Simulation summary

BiRuSe in No. 14; r2SCAN; unit cell volume: 254.5 Å³; number of formula units Z: 4; volume per atom: 21.21 Å³
CuLi4NBrCl in No. 44; r2SCAN; unit cell volume (16 atoms): 262.2 Å³
Sn2Au3Ni3 in No. 25; PBE; unit cell volume (Z = 1): 131.6 Å³
Ti5NdSb in No. 160; r2SCAN; unit cell volume (hexagonal axes): 3178 Å³; number of atoms in the cell: 147; volume per atom: 21.62 Å³
InAu2Tb2 in No. 127; r2SCAN; unit cell volume (Z = 2): 234.2 Å³
AuLaSrS3 in No. 63; r2SCAN; unit cell volume (24 atoms): 593.3 Å³
Rh6CoNiAl8 in I4/mmm; r2SCAN+rVV10; unit cell volume (32 atoms): 407.0 Å³
LuRbF4 in No. 63; r2SCAN; unit cell volume (Z = 4): 480.7 Å³; volume per atom: 20.03 Å³
Sn3N4 in R-3m; WC; unit cell volume (hexagonal axes): 278.5 Å³; number of atoms in the cell: 21
Fe4Pt5Ni4 in I4/m; PET-OMat-S (machine-learned potential); unit cell volume: 330.5 Å³; number of atoms in the cell: 26; volume per atom: 12.71 Å³
Hg2Au4MgPr2 in No. 166; PBEsol; unit cell volume (hexagonal axes): 596.7 Å³; number of atoms in the cell: 27; volume per atom: 22.10 Å³
PbAgOBr in No. 129; r2SCAN+rVV10; unit cell volume: 211.4 Å³; number of atoms in the cell: 8
Zn2Au4Mg in No. 139; r2SCAN; unit cell volume (14 atoms): 246.8 Å³
Li2PdCl6 in P-1; HSE06+D3; unit cell volume (36 atoms): 743.4 Å³
VCs3Te3S in No. 62; r2SCAN+rVV10; unit cell volume: 1327 Å³; number of formula units Z: 4; volume per atom: 41.46 Å³
NbO2F in Cc; r2SCAN; unit cell volume: 237.0 Å³; number of formula units Z: 4
SnLi in No. 123; PBEsol; unit cell volume: 40.46 Å³; number of formula units Z: 1
GaHg2CuSe4 in No. 82; r2SCAN+rVV10; unit cell volume (Z = 2): 399.4 Å³; volume per atom: 24.96 Å³
cubic LaAlO3 in Pm-3m; BLYP; unit cell volume (Z = 1): 57.32 Å³
TiGa2CoO6 in No. 146; r2SCAN+U; unit cell volume (hexagonal axes, 30 atoms): 300.3 Å³
PtGeBi in No. 198; r2SCAN; unit cell volume (12 atoms): 262.3 Å³
Bi2Na3SbS6 in No. 12; r2SCAN; unit cell volume (Z = 2): 565.2 Å³
Mo3P in I-42m; PET-OMAD-S (machine-learned potential); unit cell volume: 455.9 Å³; number of formula units Z: 8; volume per atom: 14.25 Å³
CuSr2O2Cl2 in No. 139; BLYP; unit cell volume (Z = 2): 280.0 Å³; volume per atom: 20.00 Å³